monoclinic ordered AgGaSe0.5S1.5 (No. 5) by hybrid DFT (HSE06) → calculated smallest valence-to-conduction band separation at the same k-point 2.03 eV, calculated band gap with SOC 2.02 eV
tetragonal Mn2NbV (No. 123) by AM05 → electronic density of states near the Fermi level (within about 0.4 eV) 0.587 states/eV per atom
rhombohedral As7Pb6Sc (No. 148) by revTPSS → magnetic moment 0.0 μB per atom
monoclinic AsPt2 (No. 12) by DFT (r2SCAN) → reflectivity (450 nm) 54 %, reflectivity (550 nm) 55 %, reflectivity (633 nm) 59 %, reflectivity (650 nm) 59 %
orthorhombic KNpO5Sr2 (No. 71) by r2SCAN+U → number of 3p electrons per potassium atom in filled states 6.0, band center ε_3p − E_VBM of occupied K states -14.25 eV, number of 6d electrons per neptunium atom in filled states 1.6, band center ε_6d − E_VBM of occupied Np states -3.97 eV, number of 5f electrons per neptunium atom in filled states 3.6, band center ε_5f − E_VBM of occupied Np states -1.66 eV
cubic AuBa2 (No. 225), 197Au Mössbauer resonance by DFT (r2SCAN) → nuclear quadrupole splitting of Au 0.00 mm/s
orthorhombic B3Rh7Zn5 (No. 51) by DFT (PBEsol) → ωp (E ∥ a) 3.4 eV, b-axis plasma energy 5.2 eV, ħω_p,c 2.2 eV
monoclinic As3BrHg2 (No. 15), electrons as charge carriers by HSE06 with spin–orbit coupling → maximum power factor divided by relaxation time at 300 K 7.2 ×10¹⁰ W/(m K² s), maximum power factor divided by relaxation time at 600 K 23 ×10¹⁰ W/(m K² s), maximum power factor divided by relaxation time at 900 K 38 ×10¹⁰ W/(m K² s)
trigonal Nb3V8W (No. 156) by DFT (r2SCAN) → real part of the relative permittivity at 633 nm 3.9, imaginary part of the relative permittivity at 633 nm 40
rhombohedral Ba6In5N (No. 167) by DFT (r2SCAN) → volume dependence of the magnetic moment, ∂ln m/∂ln V 5.92, bulk modulus (K) 28.1 GPa
rhombohedral N (No. 167) by r2SCAN+rVV10 shifted to the HSE06 gap → photon energy at which the direct absorption coefficient reaches 1 μm⁻¹ 9.81 eV, calculated E_onset − Eg 0.18 eV, photon energy at which the direct absorption coefficient reaches 10 μm⁻¹ 10.60 eV, direct contribution to the absorption coefficient at 589 nm 0.00 per μm, ideal solar cell efficiency for a 0.5 μm thick absorber with direct absorption only 0.0 %
rhombohedral Li16N8Nb2O (No. 148) by DFT (r2SCAN) → static dielectric constant κ 10
trigonal Hg2PbSSe2 (No. 156) by MS-PBEl → electronic density of states near the Fermi level (within about 0.2 eV) 0.176 states/eV per atom
rhombohedral Al8CaSc3 (No. 160) by DFT (r2SCAN) → Vzz(Ca) -0.12 ×10²¹ V/m², ηQ(Ca) 0.00, size of the Ca NMR quadrupolar coupling CQ 0.123 MHz, highest nuclear quadrupole resonance frequency of calcium 0.026 MHz
monoclinic Au3In2Ni4 (No. 12), +1% biaxial strain in the (001) plane by HSE03+SOC → electronic density of states near the Fermi level (within about 0.2 eV) 0.372 states/eV per atom
CsCl-type MnNi, +1.5% uniaxial strain along [001] by DFT (LDA) → electronic density of states near the Fermi level (within about 0.2 eV) 0.844 states/eV per atom, mean Fermi velocity ⟨vF⟩ 3.143 10⁵ m/s, spin polarisation near the Fermi level -58.87 %, largest local spin magnetic moment μ_spin 3.353 Bohr magnetons
monoclinic CuSbSe3Sn (No. 11) by r2SCAN+rVV10 → Vzz(Sb) -2.38 ×10²¹ V/m², ηQ(Sb) 0.78, size of the Sb NMR quadrupolar coupling CQ 31.2 MHz, highest nuclear quadrupole resonance frequency of antimony 8.56 MHz
O7Pr2Zr2 pyrochlore, at 300 K by DFT (r2SCAN) → 50% thermal conductivity accumulation frequency at 100 nm grain size 59 cm^-1, 90% thermal conductivity accumulation frequency at 100 nm grain size 276 cm^-1
orthorhombic Cs2F4OSe (No. 63) by DFT (r2SCAN) → energy separation ΔE to the next valence band 0.00 eV
hexagonal BaGa2Ir3 (No. 191) by DFT (r2SCAN) → shear modulus of elasticity 76.5 GPa, Young's modulus 197 GPa, transverse contraction ratio 0.29, mass per unit volume 12.9 g/cc, bulk modulus (K) 154 GPa, universal elastic anisotropy (AU) 0.09
Sc4Ge2O (I4/mmm), (100) surface, 4.1 Å film by DFT (PBEsol) → specific surface energy 1.3 J/m²
orthorhombic ordered Ba0.5Sr1.5Sn (No. 26) by DFT (r2SCAN) → root-mean-square displacement of Ba along one axis at 0 K 0.045 angstrom, root-mean-square displacement of Sr along one axis at 0 K 0.050 angstrom, root-mean-square displacement of Sn along one axis at 0 K 0.044 angstrom
CsBaCl3 (P4/mbm) by DFT (PBEsol) → ⟨ε∞⟩ 2.633, n∞ (orientational average) 1.623, double refraction (ne − no) 0.025
Y5Sn3/AlN(000-1) by r2SCAN with HSE06 band edges (remark: this method failed its lab check) → n-type barrier height 2.43 eV, p-type barrier height 3.18 eV
monoclinic Ba2NpRhS6 (No. 12) by DFT (r2SCAN) → energy above hull (E_hull) 67 meV per atom, energy of cohesion 4.84 eV atom⁻¹, mass per unit volume 5.48 g/cc, formation energy per atom including spin-orbit coupling -1.689 eV atom⁻¹
tetragonal AlGaAs2(100) [zincblende (110)]/cubic Li2S(110) interface by r2SCAN+rVV10 → W_sep 1.38 J/m², d_min (film–substrate) 2.38 angstrom, interface dipole Δ 1.61 eV
monoclinic Cu2In3Sr2 (No. 12) by DFT (r2SCAN) → g(EF) 0.44 per eV per atom
triclinic Ni8P2Pd (No. 2) by DFT (r2SCAN) → unscreened free-electron (Drude) plasma energy 2.93 eV, minimum unscreened plasma energy over polarizations 2.54 eV, ħω of the lowest plasmon 17.46 eV, LSPR quality factor −ε′/ε″ (λ = 633 nm) 0.30, total solar absorptance of an opaque surface 37 %, VLT (10 nm film) 26 %
hexagonal GaIrTh (No. 189) by DFT (r2SCAN) → single-crystal elastic constant C11 187 GPa, single-crystal elastic constant C12 94.4 GPa, single-crystal elastic constant C13 122 GPa, single-crystal elastic constant C33 236 GPa, single-crystal elastic constant C44 53.8 GPa
monoclinic Cu2Ni9V3Zn2(001) slab (No. 11) by DFT (r2SCAN) → electron work function 4.9 eV
glassy (In2O3)0.307(ZnO)0.392(ZrO2)0.301 by r2SCAN+rVV10 (remark: a learned potential made the glass) → dens. 6.14 g/cc
monoclinic SrGeO3(11-1)/tetragonal BiOF(001) interface by r2SCAN+rVV10 → W_sep 0.532 J/m², d_min (film–substrate) 2.34 angstrom, interface dipole Δ -0.0415 eV